Calculated properties

crystal	symmetry	case	theory	result
dibasic sodium phosphate (Na₂HPO₄)	Pmn2₁, #31	-	DFT-PBEsol	least principal strain coefficient in a field along the polar axis -3.6 pC/N; largest coupling of a shear thickness vibration 5.4 %; largest transverse coefficient e31,f of a clamped film 0.35 C/m²; largest harvesting figure e31,f²/ε 2.9 GPa
otavite (cadmium(II) carbonate)	-	P = 3 GPa	DFT-PBEsol	lowest optical phonon at the zone centre (negative if imaginary) 73.69 cm⁻¹; mean lattice thermal conductivity at 300 K 4.426 W/(m K); lattice thermal conductivity across the c axis at 300 K 4.519 W/(m K); lattice thermal conductivity along the c axis at 300 K 4.242 W/(m K); mean lattice thermal conductivity at 300 K with a single isotope of each element 4.458 W/(m K)